Computed values

At the DFT-r2SCAN level, AlMgAg2Sc4 (R-3m) (under uniaxial strain of +2.25% in the [11-20] direction) shows a lattice constant c of 23.96 Å, a density of 4.439 g/cm³, a mean distance to the nearest neighbour of 2.927 Å, a shortest distance from Ag to its first shell of neighbours of 2.903 Å, a longest distance from Ag to its first shell of neighbours of 3.595 Å and a mean transverse strain of -0.631 %.

At the DFT-r2SCAN level, ZnHg3STe3 (R3m) (+2.4% (11-20) biaxial strain) shows a lattice constant c of 11.14 Å, a density of 7.035 g/cm³, a mean distance to the nearest neighbour of 2.610 Å, a shortest distance from S to its first shell of neighbours of 2.343 Å, a longest distance from S to its first shell of neighbours of 2.750 Å and a strain normal to the (11-20) plane of -2.155 %.

According to DFT-PBEsol, IrLiTl2Cl6 (I4/m) (remark: doubtful) has a lattice constant c of 10.26 Å.

According to DFT-r2SCAN, TaLa2MgO6 (R-3) (-2% (11-20) biaxial strain) has a lattice constant c of 12.98 Å, a density of 7.772 g/cm³, a mean distance to the nearest neighbour of 2.096 Å, a shortest distance from La to its first shell of neighbours of 2.404 Å, a longest distance from La to its first shell of neighbours of 2.434 Å and a strain normal to the (11-20) plane of 1.534 %.

At the HSE06+D3 level, magnesium selenide (P4/nmm) (remark: doubtful: two programs disagree under rev-vdW-DF2) shows a lattice constant c of 4.487 Å.

At the DFT-r2SCAN level, BiLaO3 (R-3) (P = 2 GPa) (remark: doubtful: two programs disagree under PBEsol) shows a lattice constant c of 14.57 Å.

At the DFT-r2SCAN level, AgNaBeSiSe4 (I-4) (under uniaxial strain of -1.6% in the [110] direction) shows a lattice constant c of 9.779 Å, a density of 4.384 g/cm³, a mean distance to the nearest neighbour of 2.364 Å, a shortest distance from Ag to its first shell of neighbours of 2.713 Å, a longest distance from Ag to its first shell of neighbours of 2.755 Å and a mean transverse strain of 0.737 %.

According to DFT-PBEsol, Cd5SSe2Te2 (R3m) (remark: doubtful) has a lattice constant c of 50.47 Å.